When orthorhombic MgIn10Se10S6 (Pnnm) is calculated with r2SCAN+rVV10, the unit cell volume is 1347 Å³ and the number of formula units Z is 2.
We ran PBEsol on rhombohedral RbAgBr2 (R-3m) and found that its cell volume (hexagonal axes) is 356.8 Å³, its number of formula units Z is 3 and its volume per atom is 29.73 Å³.
We ran r²SCAN on monoclinic Au6In2Sn (C2/m) and found that its volume of the conventional unit cell is 360.5 Å³ and its number of formula units Z is 2.
When L12 Au3Pd (Pm-3m) is calculated with PBEsol, the unit cell volume (4 atoms) is 65.32 Å³ and the volume per atom is 16.33 Å³.